Ag2AlBS4 (space group I-42m, no. 121)
functional: r2SCAN
theoretical density: 4.24 g/cm³
formation energy with respect to competing phases: 95 meV per atom
E_coh: 3.96 eV/atom

EuBr3 (space group Cmcm)
functional: r2SCAN
theoretical density: 5.20 g/cm³
formation energy with respect to competing phases: 28 meV per atom
E_coh: 3.38 eV/atom
Fermi-level density of states: 0.81 per eV per atom
experiment: density = 5.4 g/cm³ (orthorhombic)

gallium arsenide GaAs, (001) biaxial strain, ε = -3%
functional: PBEsol
theoretical density: 5.474 g/cm³
average nearest-neighbor distance: 2.426 Å
shortest Ga–neighbor distance in the first coordination shell: 2.426 Å
longest Ga–neighbour distance in the first coordination sphere: 2.426 Å
ε_zz (z normal to the (001) plane): 2.688 %
experiment: unstrained GaAs (cubic, F-43m): density = 5.32 g/cm³ (298 K)

sodium lanthanum selenide NaLa3Se5 (space group P63/mcm, no. 193)
functional: r2SCAN
theoretical density: 5.86 g/cm³
formation energy with respect to competing phases: 71 meV per atom
E_coh: 4.97 eV/atom